Formula & Symmetry & Method & Result \\
\hline
rhombohedral Cu4SrP2 & R-3m & r2SCAN & real part of the dielectric function at 633 nm 9.1; imaginary part of the dielectric function at 633 nm 16 \\
tetragonal AlGa5Zn & P4/mmm & r2SCAN & real part of the dielectric function at 633 nm -58; imaginary part of the dielectric function at 633 nm 36 \\
Ca3Au2Ga & P4/mmm & r2SCAN & real part of the dielectric function at 633 nm -7.1; imaginary part of the dielectric function at 633 nm 4.9 \\
monoclinic V2Ti4Si3C3 & C2/c & r2SCAN & real part of the dielectric function at 633 nm 4.8; imaginary part of the dielectric function at 633 nm 16 \\
orthorhombic Cu2PtMg6 & Immm & r2SCAN & real part of the dielectric function at 633 nm -20; imaginary part of the dielectric function at 633 nm 14 \\
Heusler GaNbCo2 & - & r2SCAN & real part of the dielectric function at 633 nm 36; imaginary part of the dielectric function at 633 nm 15 \\
orthorhombic Rh2Ca3P3 & Cmcm & r2SCAN & real part of the dielectric function at 633 nm 1.0; imaginary part of the dielectric function at 633 nm 11 \\
RuH & Fm-3m & r2SCAN & real part of the dielectric function at 633 nm -18; imaginary part of the dielectric function at 633 nm 29 \\
Co3RuAl4 & P4/mmm & r2SCAN & imaginary part of the dielectric function at 633 nm 17 \\
Zr6ZnSn2 & P-62m & r2SCAN & real part of the dielectric function at 633 nm -1.8; imaginary part of the dielectric function at 633 nm 19 \\
hexagonal Ga3NiNb2 & P63/mmc & r2SCAN & real part of the dielectric function at 633 nm 7.7; imaginary part of the dielectric function at 633 nm 24 \\
orthorhombic Al2Au5La & Immm & r2SCAN & real part of the dielectric function at 633 nm -15; imaginary part of the dielectric function at 633 nm 16 \\
Sr2Mg3Ga & R-3m & r2SCAN & real part of the dielectric function at 633 nm -11; imaginary part of the dielectric function at 633 nm 11 \\
Ba2Pd3PtAs4 & P-4m2 & r2SCAN & real part of the dielectric function at 633 nm -4.7; imaginary part of the dielectric function at 633 nm 7.9 \\
orthorhombic PdBaSi2 & Cmcm & r2SCAN & real part of the dielectric function at 633 nm -1.3; imaginary part of the dielectric function at 633 nm 10 \\
orthorhombic GaZn4Au & Imma & r2SCAN & real part of the dielectric function at 633 nm -16; imaginary part of the dielectric function at 633 nm 33 \\